{"formula": "CaZnGa2O5", "sg": "Cmcm", "xc": "r2SCAN meta-GGA", "cell volume [Å³]": 372.6, "number of atoms in the cell": 36, "volume per atom [Å³]": 10.35}